CoAuS2 (P6_3/mmc), free holes by r²SCAN + SOC (remark: The undoped crystal's own electrons and holes change the coefficient by 10 μV/K or more up to 10¹⁹ per cm³ at 600 K and up to 10²⁰ at 900 K, and the second set's often at heavier doping and lower temperature too. Those values, of which some even have their sign reversed, hang on the gap, and on giving electrons and holes the same relaxation time. r2SCAN usually makes a gap too narrow. HSE06 gives these bands a gap of 1.17 eV) => Seebeck coefficient at 900 K (doping 1e+20 per cm³) 227 μV/K, Seebeck coefficient at 900 K (doping 1e+21 per cm³) 118 μV/K
titanium(10-10) deposited on sodium bromide (100) by r²SCAN+rVV10 (remark: this method failed a lab check: work of separation) => work of separation 0.556 J/m²
CaLa2NbO6 (R-3) by r²SCAN => Curie Weiss temperature 4.6 K
Ba2RuAgN (P4/mmm) by r²SCAN+rVV10 => interband ε2 (0.5 eV) 2.0, interband ε2 (0.75 eV) 9.6, interband ε2 (1 eV) 17, interband ε2 (1.25 eV) 17, interband ε2 (1.5 eV) 20, interband ε2 (2 eV) 11
Hf4CoCuAs2 (Pm) by r²SCAN => states at the Fermi level per eV per atom of its element (Hf 5d) 0.70, states at the Fermi level per eV per atom of its element (Co 3d) 0.66, states at the Fermi level per eV per atom of its element (Cu 3d) 0.15, states at the Fermi level per eV per atom of its element (As 4s) 0.010, states at the Fermi level per eV per atom of its element (As 4p) 0.080
LaMg2ZnP3 (P63/mmc), (10-12) surface, ending in half a plane of P over Mg by r²SCAN => empty surface states below conduction bottom 0.20 eV, tensile surface stress averaged over directions -0.3 N/m
Cu2HgSiTe4(001) deposited on gold(I) bromide (001) by r²SCAN+rVV10 => work of separation 0.303 J/m², shortest distance across 2.86 Å, interface dipole 0.601 eV
MgTi2O4 (P1) by HSE06 => sizes of the largest moments within atomic spheres (Ti) 0.72 μB
Na2LaPaS4 (P2/m) by r²SCAN => net moment 0.00 μB/atom
La4MgZn3 (Pmmm) by r²SCAN => volume 27.5 Å³/atom
BaV4O9 (P2/c), at 300 kelvin by r²SCAN+U => lattice thermal conductivity within one 100 nm grain (a) 1.7 W/(m K), lattice thermal conductivity within one 100 nm grain (b) 3.6 W/(m K), lattice thermal conductivity within one 100 nm grain (c) 3.2 W/(m K)
CaTiAs2 (R-3m) by r²SCAN => colour CIELAB (L*) 65, colour CIELAB (a*) 3, colour CIELAB (b*) -7, colour CIELAB (C*) 8
Rb2H(BH4) (Imm2) by r²SCAN => energy of formation -0.36 eV/atom
rock-salt PbTe (Fm-3m) by AM05 => bulk modulus 42 GPa; vs measured: bulk modulus 38.9 GPa (6-coordinated)
chromic anhydride (CrO3) (Ama2) by r²SCAN and r²SCAN+rVV10 (remark: signs depend on the cell's orientation) => Pockels coefficient (r51) -3.15 pm/V, Pockels coefficient (r13) -0.85 pm/V, Pockels coefficient (r42) 0.81 pm/V, Pockels coefficient (r33) 0.37 pm/V, Pockels coefficient (r23) -0.02 pm/V
Au2SnBi (P-3m1) by r²SCAN => density of states within about 0.4 eV of the Fermi level 0.393 states/eV per atom, energy relative to the P3m1 order 0.490 meV/atom